Computed values

Calculations on PtHf2Se4S2 (P3m1) with Boltzmann equation in r²SCAN+D4 yield a r2SCAN BTE lattice thermal conductivity at 300 K, averaged over x, y and z of 17.95 W/m-K.
With r²SCAN+rVV10, we obtain for MgZnSi2O6 (Pbca) a total magnetic moment per atom of 0.00 Bohr magnetons per atom.
With r²SCAN with spin-orbit coupling, we obtain for KNbTe2 (P-6m2) a conduction-band-edge spin splitting calculated with r²SCAN of 23 meV, a VB-edge spin splitting Δv from r2SCAN of 177 meV and a valence-band-edge valley splitting calculated with r²SCAN of 177 meV.
Calculations on RuCu (P-6m2) with DFT (r2SCAN) yield a density of states within about 0.2 eV of the Fermi energy of 1.190 states/eV per atom and a mean magnitude of the group velocity on the Fermi surface of 3.773 10⁵ m/s.